r2SCAN+rVV10 run on C12H18N4O6U [P-1] finished: heat of formation = -0.56 eV atom⁻¹